## FeRu6Ga5 [Cmmm]
DFT (r2SCAN) results
calculated band gap: 0.00 eV

## CdAgCuSiS2Te2 [C2]
evGW0@r²SCAN results
calculated smallest direct gap: 1.119 eV

## Mg2CuZn [Cmcm]
DFT (r2SCAN) results
nearest neighbours (Zn–Zn): 2.45 Å
nearest neighbours (Cu–Zn): 2.48 Å
nearest neighbours (Mg–Cu): 2.64 Å

## Y2NBr2Cl [C2/m]
r²SCAN+rVV10 results
nearest neighbours (Y–N): 2.23 Å
nearest neighbours (Y–Cl): 2.74 Å
nearest neighbours (Y–Br): 2.88 Å

## SnCrPdO6 [P4_2nm]
DFT (r2SCAN) results
rms displacement along one axis at 298 K (Pd): 0.049 Å
rms displacement along one axis at 298 K (Cr): 0.056 Å
rms displacement along one axis at 298 K (Sn): 0.056 Å
rms displacement along one axis at 298 K (O): 0.074 Å

## Pt2CoNi3 [Pm]
PET-OMat-S (machine-learned potential) results
volume: 12.6 Å³ per atom

## AcNa3O3 [Pm-3m]
DFT (r2SCAN) results
formation energy: -2.14 eV per atom

## WFe6O12 [R-3]
hybrid DFT (HSE06) results
calculated least direct gap: 3.23 eV

## Ca2Ga2GeO7 [P21], holes
HSE06 + spin-orbit coupling results
remark: The holes are so heavy that they may hop rather than move in bands, which the calculation assumes
highest power factor over relaxation time (300 K): 6.1 ×10¹⁰ W/(m K² s)
highest power factor over relaxation time (600 K): 9.7 ×10¹⁰ W/(m K² s)
highest power factor over relaxation time (900 K): 10 ×10¹⁰ W/(m K² s)

## SnCuTi [I4/mmm]
DFT (r2SCAN) results
states at the Fermi level per eV per atom of its element (Ti 3d): 0.88
states at the Fermi level per eV per atom of its element (Cu 3d): 0.082
states at the Fermi level per eV per atom of its element (Sn 5s): 0.009
states at the Fermi level per eV per atom of its element (Sn 5p): 0.11

## CuNiLa2 [Amm2]
DFT (r2SCAN) results
calculated band gap: 0.00 eV

## alpha-rubidium azide [I4/mcm], hole carriers
r²SCAN + spin-orbit coupling results
Seebeck coefficient at 300 K (doping 1e+18 per cm³): 643 μV/K
Seebeck coefficient at 300 K (doping 1e+19 per cm³): 445 μV/K
Seebeck coefficient at 300 K (doping 1e+20 per cm³): 255 μV/K
Seebeck coefficient at 300 K (doping 1e+21 per cm³): 110 μV/K